Simulation summary

1. Cd$_{2}$TeSe in R3m: r2SCAN+rVV10 Bader volume averaged over Cd sites 23.4 Å3, Bader volume averaged over Te sites 42.8 Å3, Bader volume averaged over Se sites 36.1 Å3
2. BaHfPd2Sb2 in P-3m1: MACE-MPA-0 (machine-learned potential) minimum optical phonon frequency ω$_{min}$ at the Γ point (imaginary modes negative) 68.84 1/cm
3. LiAgScAlSe4 in Ama2: PET-MAD-S 1.6 (machine-learned potential) modulus of rigidity (Hill average) 11.53 GPa, Hill-averaged Young's modulus 31.47 GPa, largest normal-mode wavenumber at the simulation cell's Brillouin-zone center 393.7 1/cm, E − E(I$\bar{4}$ ordering) 75.63 meV per atom, Poisson's ratio (Voigt–Reuss–Hill average) 0.365, polycrystalline P-wave velocity 3.649 km s⁻¹
4. AsBiInSr2 in P2_1/m: HSE06 calculated bandgap energy 0.00 eV